DFT results

[r2SCAN+rVV10] Li₂ZrTeO₆ (R3): magnetic moment per atom = 0.00 Bohr magnetons per atom
[rev-vdW-DF2] NbBr₂F₂ (Cmmm): magnetic moment per atom = 0.00 Bohr magnetons per atom
[r²SCAN] Cs₃AuHg (R3c): magnetic moment per atom = 0.00 Bohr magnetons per atom
[r2SCAN+rVV10] NaBiP2S6 (R3): magnetic moment per atom = 0.00 Bohr magnetons per atom
[PBE] C15 LaPt₂ (Fd3̄m): magnetic moment per atom = 0.00 Bohr magnetons per atom
[r2SCAN+rVV10] As₂S (P1̄): magnetic moment per atom = 0.00 Bohr magnetons per atom
[HSE06] ScVBr₆ (P3̄1m): magnetic moment per atom = 0.25 Bohr magnetons per atom
[vdW-DF-cx] Bi₂SnTe₄ (R3̄m): magnetic moment per atom = 0.00 Bohr magnetons per atom
[r²SCAN] Mn₂GeO₅ (C2/c): magnetic moment per atom = 0.00 Bohr magnetons per atom
[r²SCAN] NaNiSe (P4/nmm): magnetic moment per atom = 0.33 Bohr magnetons per atom
[r²SCAN] CsTiF₅ (Immm): magnetic moment per atom = 0.00 Bohr magnetons per atom
[r2SCAN+U] Ba2MgMoO6 (P-3m1): magnetic moment per atom = 0.00 Bohr magnetons per atom